Computed values

formula, space group, functional, electron effective mass m* [mₑ]
CaIn₂P₂, P6₃/mmc, r²SCAN, 0.29